Calculated properties

Compound & Space group & Functional & Result \\
\hline
Nb$_3$Os$_2$Re$_3$Ta & I4mm & r²SCAN & volume of the conventional unit cell 288.4 Å³; number of atoms in the cell 18 \\
BGaNP & P3m1 & PET-OMat-S (machine-learned potential) & volume of the conventional unit cell 48.19 Å³; number of formula units Z 1 \\
Cu$_3$MgSc$_4$ & Im$\bar{3}$m & r²SCAN & volume of the conventional unit cell (16 atoms) 291.7 Å³ \\
Ga$_2$SeTe & P2/m & HSE06+D3 & volume of the conventional unit cell 225.4 Å³; number of formula units Z 2; volume per atom 28.17 Å³ \\
C$_2$NbTa & P4/mmm & MACE-MPA-0 (machine-learned potential) & volume of the conventional unit cell (4 atoms) 45.24 Å³ \\
C$_6$CrNb$_2$V$_3$W$_2$ & Pm & MACE-MPA-0 (machine-learned potential) & volume of the conventional unit cell 151.4 Å³; number of atoms in the cell 14 \\
Ba2Zn4AlGaCd2 & Amm2 & PBEsol & volume of the conventional unit cell 457.3 Å³; number of formula units Z 2 \\
IrPdSi$_4$Ti$_2$ & Pm & MACE-MPA-0 (machine-learned potential) & volume of the conventional unit cell 113.5 Å³; number of formula units Z 1 \\
GaAl2P3 & Imm2 & r²SCAN & volume of the conventional unit cell (12 atoms) 244.9 Å³ \\
HgSnBi2 & I-42d & PBEsol & volume of the conventional unit cell 604.0 Å³; number of formula units Z 4; volume per atom 37.75 Å³ \\
Sc6BiP2Te3 & C2/m & r²SCAN & volume of the conventional unit cell (Z = 2) 562.3 Å³ \\
MoPtRuW & Ama2 & r2SCAN+SOC & volume of the conventional unit cell 242.1 Å³; number of atoms in the cell 16 \\
AsCaCu & P6$_3$/mmc & r²SCAN & volume of the conventional unit cell (Z = 2) 119.5 Å³ \\
Cu$_6$GeZn & P$\bar{6}$m2 & r²SCAN & volume of the conventional unit cell (8 atoms) 96.79 Å³; volume per atom 12.10 Å³ \\
NNbTi & Pmmn & r²SCAN & volume of the conventional unit cell (6 atoms) 77.28 Å³; volume per atom 12.88 Å³ \\
MnRh$_2$Sc & P4/mmm & PET-OMat-S (machine-learned potential) & volume of the conventional unit cell (Z = 1) 61.31 Å³ \\
Al$_4$GaSb$_5$ & Imm2 & LDA & volume of the conventional unit cell (20 atoms) 572.2 Å³ \\
BiGa$_2$S$_4$Sb & P2 & PET-OMat-S (machine-learned potential) & volume of the conventional unit cell (8 atoms) 183.1 Å³ \\
CsCl-type BrCs & Pm$\bar{3}$m & r²SCAN & volume of the conventional unit cell (2 atoms) 80.86 Å³ \\
CdSb & Pbca & PBE & volume of the conventional unit cell (16 atoms) 484.1 Å³; volume per atom 30.26 Å³ \\
GeSc$_2$Te$_4$ & R$\bar{3}$m & vdW-DF3-opt2 & volume of the conventional unit cell (hexagonal axes) 603.3 Å³; number of atoms in the cell 21 \\
Ti2Ni3 & Cmcm & r²SCAN & volume of the conventional unit cell (20 atoms) 252.2 Å³ \\
LuIn3GaN5 & R3m & r2SCAN+rVV10 & volume of the conventional unit cell (hexagonal axes) 445.1 Å³; number of atoms in the cell 30 \\
SnGeSi3 & R3m & LDA & volume of the conventional unit cell (hexagonal axes, 30 atoms) 672.4 Å³ \\
C$_3$Ti$_5$Zr & C2/m & r²SCAN & volume of the conventional unit cell 498.6 Å³; number of formula units Z 4 \\
CaMoNiO$_9$P$_2$ & Pnma & r2SCAN+U & volume of the conventional unit cell (56 atoms) 693.8 Å³ \\
SiGe & Cm & PBE & volume of the conventional unit cell 439.0 Å³; number of atoms in the cell 20 \\
MgO$_3$Ti perovskite & Pnma & PET-MAD-S 1.6 (machine-learned potential) & volume of the conventional unit cell (20 atoms) 196.7 Å³ \\
As$_4$KMnRb$_6$ & Pmn2$_1$ & PBE & volume of the conventional unit cell (Z = 2) 894.2 Å³ \\
Cu$_2$GdO$_8$Y$_3$ & Amm2 & MACE-MPA-0 (machine-learned potential) & volume of the conventional unit cell 358.8 Å³; number of formula units Z 2 \\
BaCdTe2 & I4/mcm & r2SCAN+rVV10 & volume of the conventional unit cell (16 atoms) 529.4 Å³ \\
Al$_4$CuPd$_2$ & R$\bar{3}$m & r²SCAN & volume of the conventional unit cell (hexagonal axes) 316.2 Å³; number of atoms in the cell 21 \\